DFT results

* Ra3Yb4O9 [R32]: r²SCAN energy of formation -3.16 eV/atom
* orthorhombic Tl2CuCl2F2 [Cmce]: r2SCAN+U+rVV10 electrons per atom (filled shells, Cl 3p) 5.4, band centre from the valence band top (filled shells, Cl 3p) -2.32 eV, electrons per atom (filled shells, F 2p) 5.7, band centre from the valence band top (filled shells, F 2p) -3.66 eV
* orthorhombic Cd3ZnTe3S [Pmm2], ε = +2% along [001], all other strain components zero: GGA-PBEsol lowest optical phonon at the zone centre (negative if imaginary) 31.59 cm⁻¹
* Li2CoFeO4 [C2/c]: r2SCAN+U electrons per atom (filled shells, Co 3d) 6.8, band centre from the valence band top (filled shells, Co 3d) -5.29 eV, electrons per atom (filled shells, Fe 3d) 5.7, band centre from the valence band top (filled shells, Fe 3d) -5.86 eV, electrons per atom (filled shells, O 2p) 5.2, band centre from the valence band top (filled shells, O 2p) -3.01 eV
* tetragonal Li5CoSeO2 [P4/mmm]: r²SCAN largest spin moment on one atom 1.880 μB
* monoclinic C10H8N4O14SYb2 [C2/c]: r2SCAN+rVV10 volume 10.7 Å³/atom
* tetragonal Pd12GaSb3 [P4/mmm]: r²SCAN electrons per atom (filled shells, Sb 5s) 1.6, band centre from the Fermi level (filled shells, Sb 5s) -10.14 eV, electrons per atom (filled shells, Sb 5p) 3.0, band centre from the Fermi level (filled shells, Sb 5p) -5.14 eV
* monoclinic KNaZnO2 [C2/c], at T = 300 K: r²SCAN median speed (heat carriers along the worst direction) 1.6 km/s, median lifetime (heat carriers along the worst direction) 1.7 ps
* LaSe(100) on a Sb(0001) substrate: r2SCAN+rVV10 work of separation 0.728 J/m², shortest distance across 3.26 Å, contact potential -1.99 eV
* tetragonal RbOF [I4mm]: r²SCAN density 3.48 g/cm³, cohesive energy 2.68 eV/atom
* rhombohedral Ag3In2(PO4)3 [R-3c]: HSE computed band gap 3.69 eV
* a-N0.54Si0.46 (ρ = 2.994 g/cm³): r2SCAN+rVV10 (remark: a learned potential made the glass) harmonic heat capacity (100 K) 0.158 J/(g K), harmonic heat capacity (150 K) 0.313 J/(g K), harmonic heat capacity (200 K) 0.458 J/(g K), harmonic heat capacity (250 K) 0.586 J/(g K), harmonic heat capacity (300 K) 0.692 J/(g K), harmonic heat capacity (400 K) 0.850 J/(g K)